Calculated properties

1. rutile GeO2 in #136: PBE+D3 cell volume 59.38 Å³, number of formula units Z 2
2. Al2BAs3 in #156: DFT (PBEsol) cell volume (Z = 1) 118.9 Å³
3. SnTeS4 in #2: HSE06+D3 cell volume (Z = 1) 146.3 Å³
4. MgFeSn2H6 (magnesium iron tin hydride) in #38: MACE-MPA-0 (machine-learned potential) cell volume 251.9 Å³, number of formula units Z 2, volume per atom 12.60 Å³
5. ordered Sn0.5Si2Ge1.5C in #44: GFN1-xTB (tight binding) cell volume 360.0 Å³, number of atoms in the cell 20, volume per atom 18.00 Å³
6. Sr3Ti4O11 (strontium titanium oxide) in #66: r2SCAN+U cell volume 1711 Å³, number of atoms in the cell 144
7. Hf3CuCo2 intermetallic in #164: DFT (PBEsol) cell volume 186.7 Å³, number of formula units Z 2
8. Ta4Nb5 intermetallic in #164: MACE-MPA-0 (machine-learned potential) cell volume 164.5 Å³, number of atoms in the cell 9, volume per atom 18.28 Å³
9. Au4Ag4GaSn intermetallic in #5: HSE06 hybrid DFT cell volume 360.3 Å³, number of atoms in the cell 20
10. cubic perovskite Rh3ScB: DFT (PBEsol) cell volume 67.52 Å³, number of formula units Z 1, volume per atom 13.50 Å³
11. Zr4NbZn5 intermetallic in #123: PET-MAD-S 1.6 (machine-learned potential) cell volume (Z = 1) 178.1 Å³
12. In6Ga in C2/m: r2SCAN meta-GGA cell volume 358.7 Å³, number of atoms in the cell 14